formula; space group; system; functional; remark; result; experimental value
MnPTa; No. 11; -; r²SCAN; -; net spin moment with SOC 0.62 μB per formula unit; -
Au₃CoNi₄; No. 65; -; r²SCAN; -; "crystal density 13.82 g/cm3; mean nearest-neighbor separation 2.583 Å; unit-cell edge length a 7.098 Å; unit-cell parameter b 7.793 Å; lattice constant c 3.844 Å; ⟨dNN⟩ (Au site, 12-fold coordination) 2.672 Å"; -
B₂Ir₅Mn₂Sn; No. 127; -; r²SCAN; -; DOS at the Fermi level (SOC included) 0.17 per eV per atom; -
Al₂Pd₅Zn; No. 55; -; r²SCAN; -; "bandwidth of hyperbolic dispersion 0.00 eV; interband ε2 averaged over 800–2500 nm 44"; -
MnO₄SnZn; No. 91; -; r2SCAN, at 300 K with vibrations; -; equilibrium volume at 300 K (r2SCAN + phonons) 12.09 A^3/atom; -
Rb3Bi2ScS6; C2/m; -; r2SCAN+rVV10; -; "S 3p orbital occupancy per atom 4.9; centre of gravity of the occupied S 3p states with respect to the top of the valence band -1.87 eV"; -
BeTe (beryllium telluride); No. 216; Be self-interstitial (Beᵢ); r2SCAN with HSE06 band edges; -; "(2+/+) charge transition level above the VBM 1.17 eV; (2+/+) charge transition level below the CBM 1.52 eV; (+/0) charge transition level above the VBM 1.79 eV; (+/0) charge transition level below the CBM 0.91 eV; (0/2-) charge transition level above the VBM 1.95 eV; (0/2-) charge transition level below the CBM 0.75 eV"; -
Al₂MgO₆Si; No. 148; -; r²SCAN; -; formation energy per atom -3.05 eV atom⁻¹; -
NaMnVCl6; P-31c; -; r2SCAN+SOC; -; "orbital contribution to the V magnetic moment with spins oriented along the c axis -0.020 μ_B; V orbital moment for magnetization along [1 1̄ 0] -0.037 μ_B"; -
CoCu₆Ni; No. 123; -; PET-OMat-S (machine-learned potential); -; formation energy per atom 0.09 eV atom⁻¹; -
CuHfNiSi₂; No. 119; -; PBEsol+SOC; -; "plasma frequency along the a axis 4.4 eV; plasma energy along the c axis 4.2 eV"; -
CuMgPd₂; No. 225; -; MACE-MPA-0 (machine-learned potential); -; lowest optical-branch frequency at the BZ center (negative for an imaginary mode) 125.7 1/cm; -
NiPSe₄; No. 12; -; r2SCAN+rVV10; metallic, and in good metals electrons carry most of the heat; "ratio of bulk to shear moduli (K/G) 2.01; longitudinal sound velocity vL 3.54 km/s; transverse acoustic velocity 1.94 km/s; average elastic wave velocity vm 2.16 km/s; characteristic Debye temperature Θ 236 K; minimal lattice thermal conductivity (k_min) 0.56 W/(m·K)"; -
a-GaO (atomic ratio Ga:O = 40:60); -; W atom occupying a Ga site (W_Ga), site-averaged; HSE06; "this method missed its lab check; a learned potential made the glass; only 1 of 6 sites gave a value"; "vertical defect level above Ev, charge state +2 to +1 4.00 eV; unrelaxed charge transition level, energy below E_CBM, +2 → +1 in the +2 geometry -0.30 eV"; -
Ga₂SnY₂; No. 127; -; r²SCAN; -; "reflectance at a wavelength of 450 nm 56 %; reflectance at a wavelength of 550 nm 55 %; reflectance at a wavelength of 633 nm 55 %; reflectance at a wavelength of 650 nm 54 %"; -
Al₂Cu₄HfSr; No. 187; -; r²SCAN; -; "electric field gradient (EFG) Vzz at strontium nuclei -2.48 ×10²¹ V/m²; ηQ(Sr) 0.00; Sr NQCC (absolute value) 18.3 MHz; Sr NQR frequency ν_NQR (highest line) 3.05 MHz; electric field gradient (EFG) Vzz at hafnium nuclei -10.1 ×10²¹ V/m²; ηQ(Hf) 0.00"; -
Pt₉ScZr₂; No. 123; -; r²SCAN; -; "Sc 3d orbital occupancy per atom 1.8; occupied Sc 3d band center relative to the Fermi level -3.25 eV; Zr 4d orbital occupancy per atom 2.9; occupied Zr 4d band center relative to the Fermi level -3.83 eV; Pt 5d orbital occupancy per atom 9.0; occupied Pt 5d band center relative to the Fermi level -3.58 eV"; -
Cl₄Ga; No. 12; -; r2SCAN+rVV10; -; "energy above the convex hull 6 meV per atom; E_coh 2.78 eV atom⁻¹; crystal density 2.52 g/cm3"; -
BaGa₂Sn₂Sr₂; No. 71; -; r²SCAN; -; "plasma frequency 2.32 eV; root-mean-square Fermi velocity 4.83 ×10⁵ m/s; figure of merit ρ0λ 45.9 ×10⁻¹⁶ Ω m²; lowest plasma frequency ωp 1.05 eV; maximum plasma frequency 2.90 eV; resistivity–mean free path product along the best axis 28.7 ×10⁻¹⁶ Ω m²"; -
Sr2NiBr6; P21/c; -; r2SCAN+U+rVV10; -; "largest local spin moment inside an integration sphere 1.64 μ_B; splitting between spin-up and spin-down bands averaged over the top 1 eV of filled states 0.017 eV; avg. spin splitting (CBM to CBM + 1 eV) 0.003 eV; ΔE (lowest non-altermagnetic order minus lowest altermagnetic order) 0.2 meV per magnetic atom"; -
Al₃GaO₆; No. 148; -; r²SCAN; -; gravimetric heat capacity at constant volume (298 K) 0.665 J/g·K; -
Ga₃O₇P; No. 160; -; r²SCAN; signs depend on the cell's orientation; "piezo coefficient d15 7.1 pC/N; piezo coefficient d22 4.3 pC/N; piezo coefficient d31 1.1 pC/N; piezo coefficient d33 0.1 pC/N"; -
TaAl2; Pnma; -; r²SCAN; -; electronic density of states at the Fermi level N(EF) 0.42 per eV per atom; -
BOS; P1; holes; HSE06+SOC; -; "thermopower S with 1e+18 carriers/cm³ at 300 K 486 μV/K; thermopower S with 1e+19 carriers/cm³ at 300 K 291 μV/K; thermopower S with 1e+20 carriers/cm³ at 300 K 120 μV/K; thermopower S with 1e+21 carriers/cm³ at 300 K 35 μV/K"; -
BaCu2In; P63/mmc; -; r²SCAN; -; "daylight transmittance of a 10 nm film 46 %; bandwidth of hyperbolic dispersion 0.00 eV; interband ε2 averaged over 800–2500 nm 21"; -
AgAl₇Ba₂; No. 115; -; r²SCAN; -; "ε2^inter(3 eV) 17; ε2^inter(5 eV) 4.4"; -
perovskite neodymium manganite; -; -; r2SCAN+U; may be too low, without LO-TO splitting; phonon cutoff frequency 638 1/cm; -
CaGa₄Sr; No. 44; -; r²SCAN; -; "Ca NQCC (absolute value) 0.789 MHz; Ca NQR frequency ν_NQR (highest line) 0.169 MHz"; -
CaWO4; I41/a; +0.75% biaxial strain in the (001) plane; PET-MAD-S 1.6 (machine-learned potential); -; "energy relative to the unstrained structure 0.778 meV per atom; average in-plane stress (tensile positive) 1.264 GPa"; -
hexagonal GST147; No. 164; -; vdW-DF3-opt2; -; "crystal density 6.39 g/cm3; energy relative to competing phases 0 meV per atom"; density = 6.503 g/cm³ (trigonal, calculated from lattice parameters)
TiFeSb; F-43m; -; r²SCAN; -; "colour parameter L* 70; a* (CIELAB colour) 1; b* value -6; chroma in the CIE L*a*b* colour space 6"; -
Ba3Rh2IrO9; R-3m; -; r²SCAN; -; "plasma frequency 0.91 eV; root-mean-square Fermi velocity 1.02 ×10⁵ m/s; figure of merit ρ0λ 64.4 ×10⁻¹⁶ Ω m²; lowest plasma frequency ωp 0.90 eV; maximum plasma frequency 0.92 eV; resistivity–mean free path product along the best axis 63.5 ×10⁻¹⁶ Ω m²"; -